DFT results

Q: What does r²SCAN+U give for K₂NaPuCl₆ [P2₁/c, No. 14]?
A: The atomic volume is 29 Å³ per atom.

Q: What does DFT-r2SCAN give for Sc₆Ag₅Zn [Cmmm, No. 65]?
A: The λ at the reflectance dip is 540 nm and the reflectivity at the bottom of the spectral dip is 34 %.

Q: What does DFT-r2SCAN give for CaBiVO5 [P-1]?
A: The average atomic basin volume of calcium from Bader analysis is 12.1 Å³, the average atomic basin volume of bismuth from Bader analysis is 20.0 Å³, the average atomic basin volume of vanadium from Bader analysis is 7.5 Å³ and the average atomic basin volume of oxygen from Bader analysis is 15.7 Å³.

Task: estimate the DFT-HSE06 result for RbScPo₂ [R3̄m, No. 166].
Answer: calculated band gap 1.3 eV

Q: What does DFT-HSE06 give for orthorhombic PbZrO₃ (+2% isotropic strain within the (001) plane)?
A: The distance from zirconium to the furthest atom in its first coordination sphere is 2.322 Å and the strain along the (001) plane normal is -1.240 %.

Q: What does DFT-r2SCAN give for Sr₂Mg₂P₃ [C2/m, No. 12]?
A: The one-dimensional r.m.s. amplitude of vibration of strontium atoms at 298 K is 0.094 Å, the one-dimensional r.m.s. amplitude of vibration of magnesium atoms at 298 K is 0.094 Å and the one-dimensional r.m.s. amplitude of vibration of phosphorus atoms at 298 K is 0.089 Å.

Q: What does DFT-r2SCAN give for melt-quenched amorphous Co₄₅Fe₃₅Al₁₀B₁₀ (remark: a learned potential made the glass)?
A: The harmonic lattice specific heat CV at 100 K is 0.237 kJ/(kg K), the harmonic lattice specific heat CV at 150 K is 0.335 kJ/(kg K), the harmonic lattice specific heat CV at 200 K is 0.390 kJ/(kg K), the harmonic lattice specific heat CV at 250 K is 0.423 kJ/(kg K), the harmonic lattice specific heat CV at 300 K is 0.444 kJ/(kg K) and the harmonic lattice specific heat CV at 400 K is 0.467 kJ/(kg K).

Q: What does DFT-r2SCAN give for CaZr₃N₄ [P6₃/mmc, No. 194]?
A: The DOS at the Fermi level is 0.21 per eV per atom.

Task: estimate the r²SCAN+rVV10 result for PtSO₄ [I222, No. 23].
Answer: atomisation energy per atom including spin-orbit effects 4.23 eV per atom

Task: estimate the DFT-r2SCAN result for Ca₈Pt₂Ge [Cm, No. 8].
Answer: density of states at the Fermi energy including spin-orbit interaction 0.47 per eV per atom

Q: What does optB86b-vdW give for a neutral Cu vacancy in CuPtSb [F-43m] (24-atom cell, from the pure elements) (remark: doubtful: it includes the strain energy of another functional's geometry)?
A: The ΔEf is 0.3 eV.

Q: What does DFT-r2SCAN give for Sc2NiAu3 [P4mm]?
A: The R(450 nm) is 48 %, the R(550 nm) is 48 %, the R(633 nm) is 42 % and the R(650 nm) is 41 %.

Q: What does DFT-r2SCAN give for LaZrNi₈B₂ [P6/mmm, No. 191]?
A: The bulk modulus is 176 GPa.

Task: estimate the r²SCAN+U result for Cs₃UCl₈ [P6₃mc, No. 186].
Answer: calculated Eg (direct) 1.56 eV and calculated SOC-corrected band gap 1.30 eV

Task: estimate the DFT-HSE06 result for PdAgZnIn [F4̄3m, No. 216].
Answer: lowest optical-branch frequency at the BZ center (negative for an imaginary mode) 95.44 cm⁻¹

Task: estimate the HSE06+SOC result for electrons in CdZn3Se4 [P-4m2].
Answer: maximum S²σ/τ at 300 K 1.5 ×10¹⁰ W/(m K² s), maximum S²σ/τ at 600 K 4.0 ×10¹⁰ W/(m K² s) and maximum S²σ/τ at 900 K 7.1 ×10¹⁰ W/(m K² s)

Q: What does DFT-r2SCAN give for Na₄Bi₃InS₈ [R3̄m, No. 166]?
A: The mean net atomic charge of Na from Bader analysis is 0.86 e, the mean net atomic charge of Bi from Bader analysis is 1.38 e, the mean net atomic charge of In from Bader analysis is 1.45 e and the mean net atomic charge of S from Bader analysis is -1.13 e.

Q: What does DFT-r2SCAN give for Pt₂AgB [Cmcm, No. 63]?
A: The Re εr at 633 nm wavelength is -1.4 and the ε″(633 nm) is 23.

Q: What does DFT-r2SCAN give for CaYZn₄ [Immm, No. 71]?
A: The nearest-neighbour Zn–Zn distance is 2.56 Å, the Ca–Zn nearest-neighbor distance is 3.08 Å and the Y–Zn nearest-neighbor distance is 3.09 Å.

Q: What does DFT-r2SCAN give for YGaSi [Imma]?
A: The electric field gradient Vzz at Si is 2.14 ×10²¹ V/m² and the η of the EFG at Si is 0.60.

Q: What does DFT-r2SCAN give for the (0001) surface of Na2SrO2 [P-3m1]?
A: The surface IP is 2.7 eV.

Task: estimate the DFT-r2SCAN result for Rh₄GeSb₃ [Pm, No. 6].
Answer: unscreened intraband plasma energy 3.32 eV, minimum Drude plasma frequency over polarization directions 2.74 eV, lowest plasmon energy ħω_pl 19.42 eV, solar absorptance αs (opaque) 50 %, fraction of daylight transmitted by a 10-nm-thick film 22 % and bandwidth of hyperbolic dispersion 0.00 eV

Q: What does r²SCAN+rVV10 give for Al₄Sb₃As [P4̄3m, No. 215] (evaluated at temperature T = 600 K)?
A: The lattice thermal conductivity is 18 W/m-K, the κ_lat without phonon-isotope scattering is 18 W/m-K, the κL at 100 nm grain size is 7.8 W/m-K, the thermal diffusivity due to phonons is 12 mm²/s, the volumetric heat capacity at constant volume is 1.47 MJ/(m³ K) and the heat-capacity-weighted mean anharmonic linewidth relative to frequency (%) is 0.78.

Task: estimate the DFT-r2SCAN result for ScHf₃Al₈ [P3m1, No. 156].
Answer: average atomic basin volume of scandium from Bader analysis 12.0 Å³, average atomic basin volume of hafnium from Bader analysis 17.9 Å³ and average atomic basin volume of aluminum from Bader analysis 17.7 Å³